At the HISS level, GaKO2 (P63/mmc) (at the lattice parameters of KScO2) shows a calculated bandgap energy of 4.75 eV.